{"compound": "Al6Fe", "space_group": "Cmcm", "method": "r2SCAN", "volume of the unit cell (Z = 4) [Å³]": 410.5}
{"compound": "ordered In0.5Al0.5N", "space_group": "P3m1", "method": "CHGNet 0.3.0 (machine-learned potential)", "volume of the unit cell (4 atoms) [Å³]": 53.07, "volume per atom [Å³]": 13.27}